{"compound": "Cu2Br3Cl", "space_group": "C2/m", "method": "r²SCAN+U+rVV10", "largest spin moment within a sphere [μB]": 0.52}